r²SCAN predicts that the Mössbauer signal from 151Eu nuclei in Eu2Zn2P3 (C2/m) has a site-averaged isomer shift δIS (rel. to EuF3) of -9.7 mm/s.